First-principles data

Task: estimate the r2SCAN result for vanadium chromium zinc carbide (V₂Cr₄Zn₃C₃) (#15).
Answer: plasma frequency 1.74 eV, rms Fermi velocity 1.62 ×10⁵ m/s, resistivity times mean free path 28.0 ×10⁻¹⁶ Ω m², lowest plasma frequency 0.61 eV, highest plasma frequency 2.21 eV and resistivity times mean free path along best axis 18.3 ×10⁻¹⁶ Ω m²

Task: estimate the r2SCAN+rVV10 with HSE06 band edges result for the point defect O_As in CuAu-type InGaAs₂ (in the growth that favours it most).
Answer: formation energy with Fermi level in mid gap 1.99 eV

Q: What does HSE06 give for barium nickel tin oxide (Ba₃NiSn₂O₉) (#164)?
A: The theoretical least direct gap is 0.29 eV.

Q: What does r2SCAN give for SrVF6 (R-3m) (+1% biaxial strain in the (11-20) plane)?
A: The lowest optical phonon at the zone centre (negative if imaginary) is -209.4 cm⁻¹.

Task: estimate the r2SCAN+U result for Fe₄B₆O₁₂S (#8).
Answer: Curie Weiss temperature -102 K

Task: estimate the r2SCAN result for BaPdZrS3 (P21/m).
Answer: plasma frequency 0.31 eV, rms Fermi velocity 1.67 ×10⁵ m/s, resistivity times mean free path 940 ×10⁻¹⁶ Ω m², lowest plasma frequency 0.19 eV, highest plasma frequency 0.42 eV and resistivity times mean free path along best axis 543 ×10⁻¹⁶ Ω m²

Q: What does r2SCAN give for Y3IrO6 (R-3) (at 600 K)?
A: The lattice thermal conductivity (a) is 4.6 W/(m K), the lattice thermal conductivity (b) is 4.6 W/(m K) and the lattice thermal conductivity (c) is 3.2 W/(m K).

Q: What does r2SCAN+rVV10 with HSE06 band edges give for hexagonal K₃P(101̄0) on top of orthorhombic Ta₃N₅(110)?
A: The valence offset (film less substrate) is 1.45 eV and the conduction offset (film less substrate) is 0.0911 eV.